DFT results

Within DFT (r2SCAN), a neutral chromium vacancy (V_{Cr}) in B1 CrN (μ_Cr at the Cr-rich limit) is found to have an unrelaxed E_form of 4.91 eV.

A hydrogen–hydrogen defect pair (H_{i}–H_{i}) in Ga1 In1 O4 Zn1 (No. 10) (ordered alloy structure) was studied in DFT (r2SCAN), where its pair binding energy ((H_{i}-H_{i})²⁺ formed from H_{i}¹⁺ + H_{i}¹⁺, isolated defects minus complex) equals -0.34 eV.

Lu1 O4 Sc1 (No. 8) was studied in PBEsol+SOC, where its theoretical bandgap equals 3.44 eV.

Within r2SCAN with HSE06 band edges, F on O's site in RbIO4 (I41/a) is found to have a (1+/0) charge transition level above the VBM of 2.53 eV, a (1+/0) charge transition level below the CBM of 2.04 eV, a (0/1-) charge transition level above the VBM of 2.61 eV and a (0/1-) charge transition level below the CBM of 1.95 eV.